DFT results

compound & symmetry & case & method & mean relative phonon linewidth at room temperature (BTE, HSE06) [%] & coherence fraction κC/κL at room temperature (HSE06, BTE) [%] \\
\hline
La2MnHfO6 & P21/c & temperature: 300 & Boltzmann equation in the hybrid HSE06 & 3.89 & 17.44 \\
CrAgO4 & P-1, triclinic & temperature: 300 & Boltzmann equation in the hybrid HSE06 & 6.29 & 23.15 \\
Y2SiTe & R-3m & temperature: 300 & Boltzmann equation in the hybrid HSE06 & 0.52 & 0.48 \\